formula, symmetry, functional, unit-cell volume [Å³], number of atoms in the cell, volume per atom [Å³]
TiNb3C2P2, P3m1, DFT (PBEsol), 104.3, 8, 13.04